[r2SCAN+rVV10] SbTeI (antimony telluroiodide) (P3m1): density = 5.72 g/cm³, energy above competing phases = -28 meV/atom, cohesive energy = 2.51 eV/atom; vs experiment: SbTeI (orthorhombic): density = 5.96 g/cm³ (X-ray density)
[r2SCAN+rVV10] Li8BaAu (Pmmm): density = 2.80 g/cm³, energy above competing phases = 58 meV/atom, cohesive energy = 2.00 eV/atom, states at Fermi level = 0.52 per eV per atom
[DFT (r2SCAN)] PbClF (F-43m): density = 6.19 g/cm³, energy above competing phases = 231 meV/atom, cohesive energy = 3.47 eV/atom; vs experiment: PbClF (matlockite, P4/nmm): density = 7.13 g/cm³ (calculated from X-ray cell)
[r2SCAN+rVV10] GaTeCl (Pnnm): density = 4.49 g/cm³, energy above competing phases = -53 meV/atom, cohesive energy = 3.16 eV/atom; vs experiment: GaTeCl (phase not stated): density = 4.17 g/cm³
[DFT (r2SCAN)] CaNiBN (P4/nmm): density = 4.40 g/cm³, energy above competing phases = -59 meV/atom, cohesive energy = 5.41 eV/atom, states at Fermi level = 0.12 per eV per atom; vs experiment: density = 4.309 g/cm³ (tetragonal, from X-ray cell)
[DFT (PBE)] K2O2 (potassium peroxide) (P63/mmc): density = 2.42 g/cm³, energy above competing phases = 52 meV/atom, cohesive energy = 2.99 eV/atom; vs experiment: K2O2 (Cmce): density = 2.4 g/cm³
[DFT (r2SCAN)] BaRh3PbBi2 (R-3m): density = 10.23 g/cm³, energy above competing phases = 185 meV/atom, cohesive energy = 3.90 eV/atom, states at Fermi level = 0.82 per eV per atom
[r2SCAN+rVV10] LiCaLaCl6 (P3): density = 3.28 g/cm³, energy above competing phases = 30 meV/atom, cohesive energy = 4.42 eV/atom
[DFT (r2SCAN)] MgMnS2 (Pnnm): density = 3.40 g/cm³, energy above competing phases = 50 meV/atom, cohesive energy = 4.06 eV/atom
[DFT (PBE)] IrF4 (iridium tetrafluoride) (Fdd2): density = 6.40 g/cm³, energy above competing phases = 28 meV/atom, cohesive energy = 3.77 eV/atom, states at Fermi level = 0.65 per eV per atom
[r2SCAN+rVV10] Na2NiO2 (Cmc21): density = 3.95 g/cm³, energy above competing phases = -60 meV/atom, cohesive energy = 3.98 eV/atom
[DFT (r2SCAN)] CsIrO4 (Pnma): density = 5.35 g/cm³, energy above competing phases = 14 meV/atom, cohesive energy = 4.20 eV/atom
[DFT (r2SCAN)] SmMoO4Cl (C2/m): density = 4.52 g/cm³, energy above competing phases = -24 meV/atom
[DFT (r2SCAN)] Ta4CoSi (P4/mcc): density = 14.22 g/cm³, cohesive energy = 7.28 eV/atom, states at Fermi level = 0.71 per eV per atom
[DFT (r2SCAN)] LaMnSbO (P4/nmm): density = 6.35 g/cm³, energy above competing phases = -104 meV/atom, cohesive energy = 5.16 eV/atom
[DFT (r2SCAN)] Cs2Ge2O5 (Cc): density = 4.39 g/cm³, energy above competing phases = 10 meV/atom, cohesive energy = 4.50 eV/atom